Formula & Symmetry & Functional & Remark & Enthalpy of formation [eV atom⁻¹] \\
\hline
hexagonal CsY$_{2}$TlSe$_{4}$ & P$\bar{6}$m2, #187 & DFT-LDA & doubtful: it includes the strain energy of another functional's geometry & -1.56 \\
Li2ZnSi & F-43m & DFT (PBEsol) & - & -0.28 \\